{"formula": "Rb3NaCuI5", "sg": "Imm2", "xc": "DFT-HSE06", "mean interatomic distance between copper and its 5 nearest neighbouring atoms [angstrom]": 2.900}